Computed values

With HSE06+BSE, we obtain for Cs3RbCl4 in Cmmm, orthorhombic a binding energy of the lowest zero-momentum exciton of 1.042 eV, a lowest bright exciton energy of 5.085 eV and a refractive index at 589 nm including excitonic effects of 1.704.

With HSE06+BSE, we obtain for K3HCl2 in P-3m1 (+0.75% uniaxial strain along [11-20]) a binding energy of the lowest zero-momentum exciton of 1.640 eV, a lowest bright exciton energy of 3.622 eV and a refractive index at 589 nm including excitonic effects of 1.792.

With HSE06+BSE, we obtain for InPS4 in I-4, tetragonal (ε_[001] = +1.5%, uniaxial) a binding energy of the lowest zero-momentum exciton of 0.388 eV and a refractive index at 589 nm including excitonic effects of 2.578. When unstrained InPS4 (I-4) is measured, the refractive index is 2.5125 (at 508.6 nm, along c).

Calculations on Na5CuO2Te in P4/mmm, tetragonal (applied [100]–[001] shear of +3.6%) with HSE06+BSE yield a binding energy of the lowest zero-momentum exciton of 1.674 eV.

Calculations on a nanosheet of 14H-PbI2 (1 ML) with HSE06+BSE yield a binding energy of the lowest zero-momentum exciton of 0.847 eV and a lowest bright exciton energy of 2.950 eV.

With HSE06+BSE, we obtain for Na2CaGeCl6 in R3 (-2.25% biaxial strain in the (0001) plane, other dimensions held) a binding energy of the lowest zero-momentum exciton of 0.879 eV, a lowest bright exciton energy of 4.275 eV and a refractive index at 589 nm including excitonic effects of 2.026.

Calculations on Lu2MoO6 in I-42m, tetragonal with HSE06+BSE (remark: doubtful) yield a binding energy of the lowest zero-momentum exciton of 1.572 eV, a lowest bright exciton energy of 4.292 eV and a refractive index at 589 nm including excitonic effects of 2.054.

With G0W0+BSE, we obtain for Rb2LiAlCl6 in Fm-3m, cubic a binding energy of the lowest zero-momentum exciton of 0.915 eV and a refractive index at 589 nm including excitonic effects of 1.733.

With HSE06+BSE, we obtain for Na2SnTeO6 in R3, rhombohedral (ε_[0001] = -2%, uniaxial) a binding energy of the lowest zero-momentum exciton of 0.846 eV and a refractive index at 589 nm including excitonic effects of 1.917.

Calculations on CaHOF in Pmn2_1, orthorhombic with HSE06+BSE yield a binding energy of the lowest zero-momentum exciton of 1.283 eV, a lowest bright exciton energy of 5.660 eV and a refractive index at 589 nm including excitonic effects of 1.558.

Calculations on CCl3F in Pnma, orthorhombic (at 6 GPa) with HSE06+BSE yield a binding energy of the lowest zero-momentum exciton of 2.067 eV, a lowest bright exciton energy of 5.053 eV and a refractive index at 589 nm including excitonic effects of 1.841.

Calculations on Ca2LaNbO6 in R3, rhombohedral (at 8 GPa) with HSE06+BSE (remark: doubtful) yield a binding energy of the lowest zero-momentum exciton of 1.078 eV, a lowest bright exciton energy of 4.554 eV and a refractive index at 589 nm including excitonic effects of 2.161.

Calculations on Sn2HfF8 in C2/m, monoclinic ((001) in-plane biaxial strain of +1.5%) with G0W0+BSE yield a binding energy of the lowest zero-momentum exciton of 1.184 eV and a refractive index at 589 nm including excitonic effects of 1.730.

With HSE06+BSE, we obtain for Li4IClBr2 in I-4, tetragonal a binding energy of the lowest zero-momentum exciton of 0.653 eV, a lowest bright exciton energy of 5.017 eV and a refractive index at 589 nm including excitonic effects of 1.862.

Calculations on TlScF6 in R-3, rhombohedral (ε_[0001] = +1.2%, uniaxial) with HSE06+BSE yield a binding energy of the lowest zero-momentum exciton of 1.851 eV, a lowest bright exciton energy of 4.487 eV and a refractive index at 589 nm including excitonic effects of 1.687.

With G0W0+BSE, we obtain for RbSc2Cl7 in Cmmm, orthorhombic a binding energy of the lowest zero-momentum exciton of 0.935 eV and a refractive index at 589 nm including excitonic effects of 1.871.

Calculations on MgY2SiO6 in R-3, rhombohedral with HSE06+BSE yield a binding energy of the lowest zero-momentum exciton of 0.671 eV, a lowest bright exciton energy of 6.303 eV and a refractive index at 589 nm including excitonic effects of 2.018.

Calculations on SbCl2Br in P1 with G0W0+BSE yield a binding energy of the lowest zero-momentum exciton of 0.704 eV, a lowest bright exciton energy of 3.034 eV and a refractive index at 589 nm including excitonic effects of 2.396.

With HSE06+BSE, we obtain for Si2CN4 in Aea2 (-0.5% biaxial strain in the (001) plane) a binding energy of the lowest zero-momentum exciton of 1.411 eV and a refractive index at 589 nm including excitonic effects of 1.880.

Calculations on Ca2AuO2Cl in R-3m, rhombohedral (biaxially strained by +2% in the (0001) plane, cell otherwise fixed) with HSE06+BSE yield a binding energy of the lowest zero-momentum exciton of 0.772 eV, a lowest bright exciton energy of 3.414 eV and a refractive index at 589 nm including excitonic effects of 2.172.

With HSE06+BSE, we obtain for TlHF2 in R-3m (-0.5% uniaxial strain along [0001]) a binding energy of the lowest zero-momentum exciton of 1.043 eV, a lowest bright exciton energy of 4.473 eV and a refractive index at 589 nm including excitonic effects of 1.817.

With HSE06+BSE, we obtain for SrAl2Si2O8 in P-3, trigonal (keeping the BaAl2Si2O8 lattice) a binding energy of the lowest zero-momentum exciton of 1.009 eV, a lowest bright exciton energy of 5.512 eV and a refractive index at 589 nm including excitonic effects of 1.650. In experiments on unstrained SrAl2Si2O8 (phase not stated), the refractive index is 1.582 (at 589 nm, middle principal value, synthetic fibres, feldspar structure uncertain).

With HSE06+BSE, we obtain for SrCaMo2O8 in I-4, tetragonal a binding energy of the lowest zero-momentum exciton of 1.629 eV, a lowest bright exciton energy of 3.845 eV and a refractive index at 589 nm including excitonic effects of 2.064.

With G0W0+BSE, we obtain for Rb2AuH5 in I4mm, tetragonal (biaxially strained by +3.6% in the (001) plane, cell otherwise fixed) a binding energy of the lowest zero-momentum exciton of 1.516 eV and a lowest bright exciton energy of 3.102 eV.

Calculations on SrSc2ZrO6 in P-3m1, trigonal with HSE06+BSE yield a binding energy of the lowest zero-momentum exciton of 0.699 eV, a lowest bright exciton energy of 4.152 eV and a refractive index at 589 nm including excitonic effects of 2.052.

With HSE06+BSE, we obtain for MgSc2SiO6 in R-3 a binding energy of the lowest zero-momentum exciton of 0.837 eV, a lowest bright exciton energy of 5.792 eV and a refractive index at 589 nm including excitonic effects of 2.081.

With HSE06+BSE, we obtain for ZnCN2 in P63/mmc a binding energy of the lowest zero-momentum exciton of 0.418 eV and a refractive index at 589 nm including excitonic effects of 2.180.

With G0W0+BSE, we obtain for Tl2ZrBr5I in I4mm, tetragonal a binding energy of the lowest zero-momentum exciton of 1.090 eV, a lowest bright exciton energy of 3.134 eV and a refractive index at 589 nm including excitonic effects of 2.155.

With HSE06+BSE, we obtain for Ba3Sc4O9 in R-3, rhombohedral (biaxially strained by -3% in the (0001) plane, cell otherwise fixed) a binding energy of the lowest zero-momentum exciton of 0.521 eV and a refractive index at 589 nm including excitonic effects of 2.184.

With HSE06+BSE, we obtain for H4GeNCl3 in R3, rhombohedral a binding energy of the lowest zero-momentum exciton of 0.670 eV, a lowest bright exciton energy of 3.039 eV, a strong-absorption edge at α = 10 × 10⁴ cm⁻¹ of 2.892 eV, an optical reflectivity at a wavelength of 589 nm of 12.40 % and a real part of the complex refractive index at 589 nm of 2.087.

With HSE06+BSE, we obtain for RbNa2F3 in Immm, orthorhombic a binding energy of the lowest zero-momentum exciton of 1.656 eV, a lowest bright exciton energy of 6.078 eV and a refractive index at 589 nm including excitonic effects of 1.466.

With HSE06+BSE, we obtain for KTlZn2F6 in Fm-3m, cubic a binding energy of the lowest zero-momentum exciton of 1.236 eV, a lowest bright exciton energy of 5.438 eV and a refractive index at 589 nm including excitonic effects of 1.801.